tetragonal InAg4 (space group I4/m) | r2SCAN | stiffness coefficient c11 118 GPa | stiffness coefficient c12 75.2 GPa | stiffness coefficient c13 88.4 GPa | stiffness coefficient c33 109 GPa | stiffness coefficient c44 43.0 GPa | stiffness coefficient c66 28.1 GPa
CaC8O4F4·4H2O (space group P21/m) | HSE06 | calculated bandgap energy 4.56 eV
kawazulite (Bi2Te2Se) | evGW0@r2SCAN | calculated bandgap energy 0.68 eV [measured: band gap 0.3 eV (n-type)]
monoclinic La2BaF8 (space group C2/m) | r2SCAN | band-gap shift per unit pressure 34.1 meV/GPa | calculated change in band gap per unit volumetric strain -2.36 eV | calculated rate of change of the minimum vertical gap with the natural logarithm of volume -2.20 eV | hydrostatic bulk modulus 69.4 GPa
orthorhombic VCoZnO4 (space group Imma) | r2SCAN+U | magnetic moment 0.00 μB/atom
tetragonal AgZr2 (space group P4/nmm) | r2SCAN | unscreened Drude plasma frequency ħω_p 4.22 eV | lowest of the three principal unscreened plasma energies 3.46 eV | lowest plasmon excitation energy 14.79 eV | fraction of incident sunlight absorbed by an opaque specimen 40 % | visible transmittance T_vis at a film thickness of 10 nm 21 % | width of the photon-energy range with hyperbolic dispersion 0.00 eV
Na6TlBr8 (space group Fm-3m) | r2SCAN+rVV10 | E_form -1.55 eV per atom
amorphous Ga2O3, I on O's site | HSE06 (remark: this method failed its lab check; a learned potential made the glass; only 2 of 6 sites gave a value) | standard deviation of the (+1/0) trap level above EV among sites 0.64 eV | standard deviation of the (0/-1) trap level above EV among sites 0.23 eV